Zn2Sn2AsP3 [C2] by r2SCAN meta-GGA (remark: signs depend on the cell's orientation) => r12 (electronic contribution) -2.75 pm/V, r61 (electronic contribution) -2.80 pm/V, r32 (electronic contribution) 2.52 pm/V, r43 (electronic contribution) 2.48 pm/V, r41 (electronic contribution) 2.11 pm/V, r52 (electronic contribution) 2.10 pm/V
In₂Ba₂Se₅ [C2/c] by r2SCAN+rVV10 => calculated density 5.33 g/cm3, energy of cohesion 4.06 eV atom⁻¹